Simulation summary

Calculations on orthorhombic CdPuNa2Sb2 (space group Pmc21, No. 26) with r2SCAN+rVV10 yield an E_hull of 28 meV per atom, an energy of cohesion of 2.74 eV atom⁻¹, a total DOS at the Fermi energy of 0.31 per eV per atom, an unenhanced Sommerfeld coefficient γ of 4.44 mJ/(mol K²), a calculated density of 6.51 g cm⁻³ and an energy of formation including the spin-orbit interaction of -0.562 eV atom⁻¹.

With DFT (r2SCAN), we obtain for trigonal InTl3Eu2 (space group P3m1, No. 156) an E_hull of 4 meV per atom, an energy of cohesion of 2.65 eV atom⁻¹, a total DOS at the Fermi energy of 0.21 per eV per atom, an unenhanced Sommerfeld coefficient γ of 2.94 mJ/(mol K²), a calculated density of 9.66 g cm⁻³ and an energy of formation including the spin-orbit interaction of -0.526 eV atom⁻¹.

With DFT (r2SCAN), we obtain for Nb2MnPd (space group P4/mmm) an E_hull of 129 meV per atom, an energy of cohesion of 5.19 eV atom⁻¹, a total DOS at the Fermi energy of 0.47 per eV per atom, an unenhanced Sommerfeld coefficient γ of 4.40 mJ/(mol K²) and a calculated density of 8.94 g cm⁻³.

Calculations on fluorite-type ScH2 (space group Fm-3m) with DFT (r2SCAN) yield an E_hull of 0.0 meV per atom, an energy of cohesion of 3.65 eV atom⁻¹, a total DOS at the Fermi energy of 0.22 per eV per atom, an unenhanced Sommerfeld coefficient γ of 1.59 mJ/(mol K²) and a calculated density of 2.89 g cm⁻³. Measurements on it find a density of 2.851 g/cm³ (X-ray).

With DFT (r2SCAN), we obtain for tetragonal SnZn4Sr2Ge3 (space group P-4m2, No. 115) an E_hull of 4 meV per atom, an energy of cohesion of 2.85 eV atom⁻¹, a total DOS at the Fermi energy of 0.16 per eV per atom, an unenhanced Sommerfeld coefficient γ of 3.8 mJ/(mol K²), a calculated density of 6.07 g cm⁻³ and an energy of formation including the spin-orbit interaction of -0.413 eV atom⁻¹.

Calculations on tetragonal In3RuSc12 (space group P4/mmm, No. 123) with DFT (r2SCAN) yield an E_hull of 80 meV per atom, an energy of cohesion of 4.17 eV atom⁻¹, a total DOS at the Fermi energy of 0.80 per eV per atom, an unenhanced Sommerfeld coefficient γ of 30.2 mJ/(mol K²) and a calculated density of 4.57 g cm⁻³.

With r2SCAN+rVV10, we obtain for tetragonal NbBaAs (space group P4/nmm, No. 129) an E_hull of 107 meV per atom, an energy of cohesion of 4.90 eV atom⁻¹, a total DOS at the Fermi energy of 0.27 per eV per atom, an unenhanced Sommerfeld coefficient γ of 1.92 mJ/(mol K²) and a calculated density of 5.61 g cm⁻³.

Calculations on orthorhombic RhSr5 (space group Pnma, No. 62) with DFT (r2SCAN) yield an E_hull of 31 meV per atom, an energy of cohesion of 2.53 eV atom⁻¹, a total DOS at the Fermi energy of 0.67 per eV per atom, an unenhanced Sommerfeld coefficient γ of 9.48 mJ/(mol K²) and a calculated density of 3.45 g cm⁻³.